Within r²SCAN+rVV10 with HSE06 band edges, Pna21 MgSiN2(010) on Immm Rb2PtS2(001) is found to have a VBO (MgSiN2 relative to Rb2PtS2) of -1.78 eV and a CBO (MgSiN2 relative to Rb2PtS2) of 1.40 eV.

orthorhombic MgSi2B12 in Pbam was studied in DFT-r2SCAN, where its incompressibility equals 172 GPa.